Computed values

Na4WO5 (space group P-1) | HSE06, on the structure from r2SCAN | electronic contribution to the relative permittivity at the HSE06 level 3.06